* Cs2Li2GeO4 (P-1), holes: r2SCAN+SOC (remark: The holes are so heavy that they may hop rather than move in bands, which the calculation assumes) maximum power factor per unit relaxation time (PF/τ) at 300 K 7.3 ×10¹⁰ W/(m K² s), maximum power factor per unit relaxation time (PF/τ) at 600 K 8.9 ×10¹⁰ W/(m K² s), maximum power factor per unit relaxation time (PF/τ) at 900 K 9.0 ×10¹⁰ W/(m K² s)
* Ba1 Cu1 S2 Se1 Y1 (Cmcm), CB electrons: HSE06+SOC maximum power factor per unit relaxation time (PF/τ) at 300 K 3.8 ×10¹⁰ W/(m K² s), maximum power factor per unit relaxation time (PF/τ) at 600 K 11 ×10¹⁰ W/(m K² s), maximum power factor per unit relaxation time (PF/τ) at 900 K 19 ×10¹⁰ W/(m K² s)
* Ge1 Pt1 Zr1 (Pnma), p-type carriers: HSE06+SOC maximum power factor per unit relaxation time (PF/τ) at 300 K 8.5 ×10¹⁰ W/(m K² s), maximum power factor per unit relaxation time (PF/τ) at 600 K 16 ×10¹⁰ W/(m K² s), maximum power factor per unit relaxation time (PF/τ) at 900 K 16 ×10¹⁰ W/(m K² s)
* SrY2O4 (Pnma), holes: r2SCAN+SOC maximum power factor per unit relaxation time (PF/τ) at 300 K 8.2 ×10¹⁰ W/(m K² s), maximum power factor per unit relaxation time (PF/τ) at 600 K 15 ×10¹⁰ W/(m K² s)
* C9H7NaO7 (P-1), p-type carriers: r2SCAN+SOC maximum power factor per unit relaxation time (PF/τ) at 300 K 9.2 ×10¹⁰ W/(m K² s), maximum power factor per unit relaxation time (PF/τ) at 600 K 9.4 ×10¹⁰ W/(m K² s), maximum power factor per unit relaxation time (PF/τ) at 900 K 8.0 ×10¹⁰ W/(m K² s)
* BaCaGeS4 (P21/m), electrons: HSE06+SOC maximum power factor divided by relaxation time at 300 K with a Seebeck coefficient magnitude of at least 100 μV/K 5.5 ×10¹⁰ W/(m K² s)
* Nb2 Pd1 S5 (C2/m), p-type carriers: r2SCAN+SOC (remark: The undoped crystal's own electrons and holes change the coefficient by 10 μV/K or more up to 10²¹ per cm³ at 300 K, up to 10²¹ at 600 K and up to 10²¹ at 900 K, and the second set's often at heavier doping and lower temperature too. Those values, of which some even have their sign reversed, hang on the overlap, and on giving electrons and holes the same relaxation time. r2SCAN can close a real gap. HSE06 gives these bands no gap) maximum power factor per unit relaxation time (PF/τ) at 300 K 0.98 ×10¹⁰ W/(m K² s), maximum power factor per unit relaxation time (PF/τ) at 600 K 0.43 ×10¹⁰ W/(m K² s), maximum power factor per unit relaxation time (PF/τ) at 900 K 0.13 ×10¹⁰ W/(m K² s)
* Hf2 N2 Se1 (P6_3/mmc), CB electrons: r2SCAN+SOC (remark: The undoped crystal's own electrons and holes change the coefficient by 10 μV/K or more up to 10¹⁸ per cm³ at 900 K, and the second set's often at heavier doping and lower temperature too. Those values hang on the gap, and on giving electrons and holes the same relaxation time. r2SCAN usually makes a gap too narrow) maximum power factor per unit relaxation time (PF/τ) at 300 K 6.0 ×10¹⁰ W/(m K² s), maximum power factor per unit relaxation time (PF/τ) at 600 K 15 ×10¹⁰ W/(m K² s), maximum power factor per unit relaxation time (PF/τ) at 900 K 25 ×10¹⁰ W/(m K² s)